DFT results

- YbAg2 [No. 74]: DFT (r2SCAN) ρλ figure of merit along the worst transport axis 21.1 ×10⁻¹⁶ Ω m²
- NbVSi2As2 [No. 99]: DFT (r2SCAN) ρλ figure of merit along the worst transport axis 53.0 ×10⁻¹⁶ Ω m²
- Sc5Ga2Te [No. 140]: DFT (r2SCAN) ρλ figure of merit along the worst transport axis 32.0 ×10⁻¹⁶ Ω m², spin polarization of the current 31 %
- TiNb5Mo6 [No. 71]: DFT (r2SCAN) ρλ figure of merit along the worst transport axis 8.40 ×10⁻¹⁶ Ω m²